DFT results

| formula | space group | theory | vibrational free energy F_vib at T = 50 K [meV per atom] | vibrational free energy F_vib at T = 100 K [meV per atom] | vibrational free energy F_vib at T = 200 K [meV per atom] | vibrational free energy F_vib at T = 298 K [meV per atom] | vibrational free energy F_vib at T = 600 K [meV per atom] | vibrational free energy F_vib at T = 1000 K [meV per atom] |
|---|---|---|---|---|---|---|---|---|
| cryolite-type K3YF6 | P21/c | DFT (r2SCAN) | 35 | 31 | 12 | -18 | -150 | -384 |